- orthorhombic CoNi3Al4 [Pmmm]: DFT (r2SCAN) unit-cell volume 92.81 Å³, number of atoms in the cell 8, volume per atom 11.60 Å³
- monoclinic Mg7HgGa16Te16Se16 [C2]: HSEsol unit cell volume (112 atoms) 3153 Å³, volume per atom 28.15 Å³
- Nb [Im-3m]: DFT (PBE) conventional cell volume (2 atoms) 36.05 Å³, volume per atom 18.02 Å³
- rhombohedral CaIn5O8 [R-3m]: DFT (r2SCAN) volume of the unit cell (hexagonal axes) 590.5 Å³, number of formula units Z 3
- chalcopyrite AgTlSe2 [I-42d]: WC unit cell volume (16 atoms) 469.6 Å³
- ScGa2AlO6 [R3]: MACE-MPA-0 (machine-learned potential) cell volume V (hexagonal axes) 304.4 Å³, number of atoms in the cell 30
- orthorhombic Y2Cu4Al3Ga [Amm2]: PET-OMAD-S (machine-learned potential) unit cell volume 337.8 Å³, number of formula units Z 2, volume per atom 16.89 Å³
- Ruddlesden-Popper Sr3Fe2O6: hybrid DFT (HSE06) unit-cell volume 302.9 Å³, number of atoms in the cell 22
- tetragonal PbSrSn2O6 [P4/mmm]: DFT (r2SCAN) cell volume V (10 atoms) 134.6 Å³
- chalcopyrite zinc germanium arsenide: PBE+D3(BJ) cell volume V (16 atoms) 364.7 Å³
- trigonal Pb3C2Ge [P3m1]: DFT (PBE) cell volume 140.5 Å³, number of atoms in the cell 6
- rhombohedral Li2NbBiO6 [R3]: DFT-LDA unit cell volume (hexagonal axes, 30 atoms) 339.0 Å³